tetragonal KCuB3Se in I4/mmm, #139 was studied in r2SCAN meta-GGA, where its crystal density equals 4.22 g/cm³ and its E_coh per atom equals 4.62 eV per atom. When Ba3(BO3)(PO4) (P63mc) is measured, the density is 4.883 g/cm³ (hexagonal, calculated from X-ray cell). Within r2SCAN meta-GGA, Ba3(BO3)(PO4) in P63mc is found to have a crystal density of 4.83 g/cm³, an energy above the convex hull of competing phases of 29 meV/atom and an E_coh per atom of 6.01 eV per atom. Within r2SCAN meta-GGA, tetragonal SrScGe in I4/mmm, #139 is found to have a crystal density of 4.15 g/cm³, an energy above the convex hull of competing phases of 50 meV/atom, an E_coh per atom of 3.93 eV per atom and a DOS at the Fermi level of 0.27 per eV per atom. Within r2SCAN meta-GGA, tetragonal MgLa2Al in P4/mmm, #123 is found to have a crystal density of 4.613 g/cm³, a mean NN distance of 3.337 Å, a lattice parameter along the a axis of 3.849 Å, a c-axis length of 7.996 Å and a ⟨d⟩ from the La site to its 13 NNs of 3.549 Å. Within r2SCAN+rVV10, amorphous Ge21Sb10Se60Te9 (remark: a learned potential made the glass) is found to have a volumetric mass density of 4.57 g/cm³. Within r2SCAN+rVV10, orthorhombic Tl2Cu2SnS4 in Ibam, #72 is found to have a crystal density of 6.46 g/cm³, an energy above the convex hull of competing phases of 31 meV/atom and an E_coh per atom of 3.61 eV per atom. Within r2SCAN+rVV10, amorphous Ge25As15Te60 (remark: a learned potential made the glass) is found to have a mass per unit volume of 5.325 g/cm³, a Young's modulus of 20.893 GPa, a mean coordination number (MCN) of 2.693, a bond length averaged over all bonds of 2.647 Å and an energy of formation of 0.071 eV per atom. rhombohedral Hf5C2 in R-3m, #166 was studied in r2SCAN meta-GGA, where its crystal density equals 12.84 g/cm³, its E_coh per atom equals 7.34 eV per atom and its DOS at the Fermi level equals 0.378 per eV per atom. Within a learned potential, amorphous La44Al39Si17 oxide is found to have a density (d) of 4.534 g/cm³, an atomic density of 69.332 atoms/nm³ and an average coordination number of the cations of 5.439. CuNiCr2O8 in C2/m was studied in r2SCAN+U, where its crystal density equals 4.20 g/cm³. Within r2SCAN meta-GGA, Sc3O5 in P1 is found to have a crystal density of 3.69 g/cm³, an energy above the convex hull of competing phases of 109 meV/atom and an E_coh per atom of 6.79 eV per atom. Within r2SCAN meta-GGA, orthorhombic Fe15Ge in Cmmm, #65 is found to have a crystal density of 8.00 g/cm³.